crystal	symmetry	theory	result
BiZrTaO6	P-31c	HSE06 hybrid DFT	calculated Eg (direct) 4.03 eV; calculated electronic band gap Eg with SOC included 2.88 eV; calculated smallest direct gap including spin–orbit coupling (SOC) 3.14 eV
C5H18N2O21Se6V3	P1	r2SCAN+U+rVV10	bulk modulus divided by modulus of rigidity 2.08; longitudinal wave speed cL 4.17 km s⁻¹; vt 2.26 km s⁻¹; average speed of sound 2.52 km s⁻¹; Debye temperature θD 341 K; minimum lattice thermal conductivity 1.0 W/(m·K)